First-principles data

| formula | symmetry | functional | result |
|---|---|---|---|
| Bi$_{3}$AsO$_{6}$ | P-1, no. 2 | r²SCAN | unit cell volume (Z = 2) 330.2 Å³ |
| RuAl2 | Fddd | MACE-MPA-0 (machine-learned potential) | unit cell volume 331.9 Å³; number of atoms in the cell 24; volume per atom 13.83 Å³ |